{"compound": "hexagonal AsC2SiTa4", "space_group": "P-6m2", "method": "DFT (PBEsol)", "cell volume [Å³]": 109.9, "number of formula units Z": 1}
{"compound": "monoclinic As2FeKO7", "space_group": "P2_1", "method": "r2SCAN+U", "conventional cell volume (Z = 2) [Å³]": 306.9}